NaMnSi2O6 [C2/c]
functional: r2SCAN meta-GGA
cell volume: 424.4 Å³
number of formula units Z: 4
volume per atom: 10.61 Å³

I₅In₄Rb [I4/m, tetragonal]
functional: r²SCAN+SOC
cell volume: 882.7 Å³
number of atoms in the cell: 20

GdH₃ [P6₃/mmc, hexagonal]
functional: DFT (PBEsol)
volume of the conventional unit cell (8 atoms): 77.17 Å³

vacancy-ordered double perovskite Rb2PdCl6 [Fm-3m]
functional: DFT (PBE)
unit cell volume (36 atoms): 1062 Å³

FeNi₅Rh₂ [I4/mmm, tetragonal]
functional: r2SCAN meta-GGA
unit cell volume (Z = 2): 187.5 Å³

As₃Pd₄SbSr₄ [Imm2, orthorhombic]
functional: optB88-vdW
unit cell volume (24 atoms): 605.5 Å³
volume per atom: 25.23 Å³

Cl₆SnZr [P-31c, trigonal]
functional: r²SCAN+rVV10
unit cell volume (Z = 2): 468.2 Å³

cubic F₃Sc
functional: DFT (PBE)
volume of the conventional unit cell (Z = 1): 67.08 Å³
volume per atom: 16.77 Å³

AlF₃ [P4₂/mnm, tetragonal]
functional: r2SCAN meta-GGA
conventional cell volume: 165.1 Å³
number of atoms in the cell: 16

NiSc₂Si [Fm-3m, cubic]
functional: r²SCAN+rVV10
unit cell volume: 263.8 Å³
number of atoms in the cell: 16

AuCu₂Pd₂ [Cmcm, orthorhombic]
functional: HSE06 hybrid DFT
cell volume V (20 atoms): 285.6 Å³

CsCuRb₄Sb₂ [R-3m, rhombohedral]
functional: HSE06 hybrid DFT
volume of the conventional unit cell (hexagonal axes, Z = 3): 994.9 Å³